Calculated properties

formula; space group; system; functional; deformation potential constant for holes [eV]
Se11S; C2, No. 5; -; strained cells' levels (r2SCAN, without spin-orbit coupling); 2.1
Ta2Au3Ag3Te8; R3m, No. 160; temperature: 300, bands: hse06, carriers: holes, doping: 19; strained cells' levels (r2SCAN, without spin-orbit coupling); 1.3
ordered Mg0.5Cd0.5Se; P-4m2, No. 115; -; strained cells' levels (r2SCAN, without spin-orbit coupling); 1.9
Al2CuAgS4; I-42m, No. 121; -; strained cells' levels (r2SCAN, without spin-orbit coupling); 0.9